Crystal	Symmetry	System	Method	Remark	Seebeck coefficient at 600 K (doping 1e+18 per cm³) [μV/K]	Seebeck coefficient at 600 K (doping 1e+19 per cm³) [μV/K]	Seebeck coefficient at 600 K (doping 1e+20 per cm³) [μV/K]	Seebeck coefficient at 600 K (doping 1e+21 per cm³) [μV/K]
SmMgTl	No. 189	electrons as charge carriers	r2SCAN with spin–orbit coupling	The undoped crystal's own electrons and holes change the coefficient by 10 μV/K or more up to 10²⁰ per cm³ at 300 K, up to 10²¹ at 600 K and up to 10²¹ at 900 K, and the second set's often at heavier doping and lower temperature too. Those values hang on the overlap, and on giving electrons and holes the same relaxation time. r2SCAN can close a real gap. In the DFT code and without spin-orbit coupling, HSE06 gives these bands no gap	-36	-37	-49	-67